| Compound | Method | Percent a-axis strain at 1% volumetric strain | Δb/b (%) per 1% ΔV/V | Percent change in lattice parameter c per 1% change in volume |
|---|---|---|---|---|
| zeta-niobium pentoxide | r²SCAN | 0.18 | 0.31 | 0.35 |